Computed values

compound, space group, method, result
europium vanadate, "I4₁/a, tetragonal", r2SCAN, averaged Eu self-IFC 177 N/m; averaged V self-IFC 700 N/m; averaged O self-IFC 218 N/m
(H₃O)(HF)₃F, "P-1, triclinic", r2SCAN+rVV10, averaged O self-IFC 719 N/m; averaged H self-IFC 201 N/m; averaged F self-IFC 206 N/m
Ca₃HfZr₂N₆, "C2/m, monoclinic", r2SCAN, averaged Ca self-IFC 156 N/m; averaged Hf self-IFC 266 N/m; averaged Zr self-IFC 265 N/m; averaged N self-IFC 178 N/m
Ca₂AgCuF₈, "P-1, triclinic", r2SCAN, averaged Ag self-IFC 230 N/m; averaged Ca self-IFC 128 N/m; averaged Cu self-IFC 249 N/m; averaged F self-IFC 102 N/m
zinc metaarsenite, "P2₁/c, monoclinic", r2SCAN+rVV10, averaged Zn self-IFC 172 N/m; averaged As self-IFC 388 N/m; averaged O self-IFC 234 N/m